At the DFT-PBE level, cuprite-type silver oxide shows a cell volume (Z = 2) of 113.3 Å³. At the DFT-r2SCAN level, AuRh (No. 187) shows a volume of the unit cell (2 atoms) of 31.61 Å³. At the r²SCAN+rVV10 level, MgSn2Cl6 (No. 148) shows a cell volume V (hexagonal axes) of 716.3 Å³ and a number of atoms in the cell of 27. At the HSEsol level, AuSi2P3 (No. 9) shows a unit cell volume (Z = 4) of 448.3 Å³ and a volume per atom of 18.68 Å³. According to r²SCAN+SOC, Sn5PbS2Se2Te2 (Amm2) has a unit cell volume of 695.2 Å³, a number of atoms in the cell of 24 and a volume per atom of 28.97 Å³. According to DFT-PBE, TlVC2 (No. 160) has a volume of the unit cell (hexagonal axes, 12 atoms) of 177.7 Å³ and a volume per atom of 14.81 Å³. At the mBEEF level, C (Fd-3m) shows a cell volume of 44.89 Å³ and a number of atoms in the cell of 8. At the DFT-PBE level, WTiC2 (No. 187) shows a volume of the unit cell of 48.13 Å³ and a number of atoms in the cell of 4. According to DFT (LDA), GeSb2Se4 (No. 160) has a volume of the unit cell (hexagonal axes) of 524.6 Å³ and a number of formula units Z of 3. At the r²SCAN+U level, YVF6 (No. 225) shows a unit cell volume of 555.8 Å³ and a number of atoms in the cell of 32. At the DFT-PBE level, rock-salt gadolinium monosulfide shows a unit cell volume of 176.4 Å³ and a number of formula units Z of 4. According to MACE-MPA-0 (machine-learned potential), cadmium phosphide (Cd3P2) (No. 224) has a volume of the conventional unit cell (10 atoms) of 247.1 Å³.